crystal; space group; system; theory; remark; result
tetragonal Cu1 Lu1 O1 Te1; P4/nmm, #129; -; r²SCAN; -; static εr 19.6
monoclinic Rb2 S7 Sb4; P21/c, #14; -; r²SCAN + spin-orbit coupling; -; "spin splitting of the valence band 0.00 meV; α (VB spin splitting) 0.00 eV Å; conduction band spin-splitting energy 0.00 meV; spin-splitting parameter α of the conduction band 0.00 eV Å"
orthorhombic Ag4 Cu1; Cmcm, #63; (001) surface plane, slab thickness = 6.0 Å; PBEsol; -; electron work function 4.44 eV
monoclinic Cu2 Se3 Te1; Cc, #9; -; r²SCAN + spin-orbit coupling; The undoped crystal's own electrons and holes change the coefficient by 10 μV/K or more up to 10¹⁹ per cm³ at 600 K and up to 10²⁰ at 900 K, and the second set's often at heavier doping and lower temperature too. Those values hang on the gap, and on giving electrons and holes the same relaxation time. r2SCAN usually makes a gap too narrow. HSE06 gives these bands a gap of 0.97 eV; "Seebeck coeff. (intrinsic, 3rd most conductive direction, 300 K) -367 uV/K; Seebeck coeff. (intrinsic, 3rd most conductive direction, 600 K) -132 uV/K; Seebeck coeff. (intrinsic, 3rd most conductive direction, 900 K) -53 uV/K"